{"formula": "L12 PtAu₃", "sg": "Pm-3m", "xc": "r2SCAN meta-GGA", "unit cell volume (4 atoms) [Å³]": 67.79}
{"formula": "BaIrIn₂", "sg": "Cmcm", "xc": "r2SCAN meta-GGA", "unit-cell volume [Å³]": 421.0, "number of atoms in the cell": 16}